Calculated properties

[DFT (r2SCAN)] Y2Re3Ru in Cmcm: unit cell volume = 440.4 Å³, number of atoms in the cell = 24, volume per atom = 18.35 Å³
[r2SCAN+D4] C2H8ClN in C2/m: unit cell volume = 448.4 Å³, number of formula units Z = 4
[r2SCAN+D3(BJ)] Al5P4Sb in R3m: unit cell volume (hexagonal axes) = 655.6 Å³, number of formula units Z = 3
[SevenNet-l3i5 (machine-learned potential)] Co4IrHf in F-43m: unit cell volume = 311.2 Å³, number of formula units Z = 4
[r2SCAN+rVV10] AlZn2SbSe2 in P3m1: unit cell volume = 148.5 Å³, number of atoms in the cell = 6, volume per atom = 24.75 Å³
[DFT (r2SCAN)] Mo4TcSiB2 in Fmm2: unit cell volume (Z = 8) = 794.9 Å³
[DFT (r2SCAN)] In2AgNaS4 in I-4: unit cell volume (16 atoms) = 410.2 Å³, volume per atom = 25.64 Å³
[PBE+U] monoclinic Mn7LaO12: unit cell volume (Z = 2) = 436.8 Å³
[r2SCAN+rVV10] Rb2CeSnSe4 in P2/m: unit cell volume (Z = 1) = 253.0 Å³
[PET-MAD-S 1.6 (machine-learned potential)] InAlZnS2Te2 in C2: unit cell volume = 387.7 Å³, number of atoms in the cell = 14, volume per atom = 27.69 Å³
[optB86b-vdW] CsAl2SbTe2 in P-4m2: unit cell volume = 204.7 Å³, number of formula units Z = 1, volume per atom = 34.11 Å³
[DFT (PBE)] LiScCr2O4 in Pmmm: unit cell volume (Z = 1) = 85.03 Å³
[MACE-MPA-0 (machine-learned potential)] Sn2PtFe9 in Cmmm: unit cell volume (Z = 2) = 328.4 Å³, volume per atom = 13.68 Å³
[PET-MAD-S 1.6 (machine-learned potential)] Nb2MoW in Imm2: unit cell volume = 134.7 Å³, number of formula units Z = 2, volume per atom = 16.84 Å³
[BEEF-vdW] CdCa2SeO6 in Fm-3m: unit cell volume = 515.6 Å³, number of formula units Z = 4
[DFT (PBEsol)] Pb4Al2AuZr8N4 in Pm: unit cell volume = 356.2 Å³, number of atoms in the cell = 19, volume per atom = 18.75 Å³
[DFT (r2SCAN)] Ba2CdGeO5 in Pmm2: unit cell volume (9 atoms) = 151.9 Å³
[r2SCAN+rVV10] Ni2TeS3 in P4332: unit cell volume (48 atoms) = 875.5 Å³, volume per atom = 18.24 Å³
[PET-OMat-S (machine-learned potential)] monoclinic CoGe in C2/m: unit cell volume = 214.3 Å³, number of formula units Z = 8
[r2SCAN+rVV10] Er7Na24SbBr48 in P-1: unit cell volume = 2269 Å³, number of atoms in the cell = 80
[MACE-MPA-0 (machine-learned potential)] Ba4TiNbSn2O12 in I4/mmm: unit cell volume = 572.0 Å³, number of atoms in the cell = 40
[r2SCANh] orthorhombic TiLaO3 in Pnma: unit cell volume = 249.2 Å³, number of atoms in the cell = 20
[r2SCAN+D3(BJ)] VNb3C2 in P3m1: unit cell volume = 78.96 Å³, number of formula units Z = 1
[AM05] AgAu4Zr in C2/m: unit cell volume = 210.3 Å³, number of atoms in the cell = 12
[DFT (r2SCAN)] Ti2V2Mo6ZnGe3C8 in Aem2: unit cell volume = 1032 Å³, number of formula units Z = 4
[r2SCAN+rVV10] RbNaCu2I4 in I222: unit cell volume = 585.8 Å³, number of formula units Z = 2
[DFT (PBEsol)] SnGe2S3 in Immm: unit cell volume (12 atoms) = 246.3 Å³, volume per atom = 20.52 Å³
[rSCAN] Sb2B2P3As in P3m1: unit cell volume (8 atoms) = 148.2 Å³
[PET-OMat-S (machine-learned potential)] LuPd2Au in C2/m: unit cell volume = 139.7 Å³, number of atoms in the cell = 8
[PET-MAD-S 1.6 (machine-learned potential)] cubic Laves phase Al2Ca: unit cell volume = 511.2 Å³, number of formula units Z = 8, volume per atom = 21.30 Å³
[DFT (r2SCAN)] Tl3Sr in Pm-3m: unit cell volume = 121.1 Å³, number of atoms in the cell = 4
[r2SCAN+rVV10] Hg2Tl5I4Br5 in I4/mcm: unit cell volume (64 atoms) = 2204 Å³